Computed values

r2SCAN gives MgSnAs2 in Pna21 a volume of the conventional unit cell (16 atoms) of 443.0 Å³.

LDA predicts that RbCdSbF6 in P312 has a volume of the conventional unit cell (Z = 1) of 170.5 Å³ and a volume per atom of 18.94 Å³.

r2SCAN+SOC predicts that Sr2CdIn3 in Cm has a volume of the unit cell (Z = 2) of 353.5 Å³.

r2SCAN gives ScPt2Cd in Fm-3m a unit-cell volume (Z = 4) of 277.0 Å³.

HSE06 gives K4H3F in I4/mmm a cell volume V of 347.2 Å³ and a number of atoms in the cell of 16.

PET-MAD-S 1.6 (machine-learned potential) predicts that BaSi2 in P6/mmm has a volume of the unit cell of 75.14 Å³ and a number of atoms in the cell of 3.

r2SCAN predicts that ScTi2N2 in Immm has a unit cell volume of 123.3 Å³ and a number of atoms in the cell of 10.

PET-OMat-S (machine-learned potential) predicts that Sc4Ni in I4/m has a volume of the unit cell of 211.6 Å³, a number of formula units Z of 2 and a volume per atom of 21.16 Å³.